Calculated properties

orthorhombic TiCdCu2S2Se2 in Fmm2, lattice parameters set to Cu2ZnTiS2Se2 values by HSE06 => lowest optical phonon at the zone centre (negative if imaginary) 43.43 cm⁻¹
monoclinic RbPBr6 in C2/m, +3% equibiaxial strain in (001), other strain components zero by LDA => lowest optical phonon at the zone centre (negative if imaginary) 19.19 cm⁻¹
Pb3Se4 in Pbam by LDA => lowest optical phonon at the zone centre (negative if imaginary) 25.98 cm⁻¹
monoclinic AgSrO2 in C2/m, +2.4% strain along [001], no Poisson relaxation by r2SCAN+D3(BJ) => lowest optical phonon at the zone centre (negative if imaginary) 63.19 cm⁻¹
tetragonal AgBa2 in I4/mmm by PBEsol => lowest optical phonon at the zone centre (negative if imaginary) 54.84 cm⁻¹, resistivity from phonons at 300 K (in the basal plane) 36.49 μΩ cm, resistivity from phonons at 300 K (along c) 44.76 μΩ cm, electron-phonon coupling constant λ 0.359, electrons' mean free path at 300 K 5.301 nm
orthorhombic AlSc6N7 in Immm, (001) in-plane biaxial strain of -0.8% by PBEsol => lowest optical phonon at the zone centre (negative if imaginary) 135.3 cm⁻¹
NiAs-type barium oxide in P6_3/mmc by rigid-ion Morse (force field) => lowest optical phonon at the zone centre (negative if imaginary) 85.07 cm⁻¹
In5BP3Sb3 in P3m1 by MACE-MPA-0 (machine-learned potential) => lowest optical phonon at the zone centre (negative if imaginary) -257.1 cm⁻¹